Computed values

crystal  space group  theory  result
hexagonal RbSnSb  P6$_3$mc  HSE  theoretical least direct gap 0.66 eV; density 4.62 g/cm³; energy above competing phases -25 meV/atom
NaCaTiTaO6  P21  HSE  theoretical least direct gap 4.34 eV; theoretical band gap with spin-orbit coupling 4.27 eV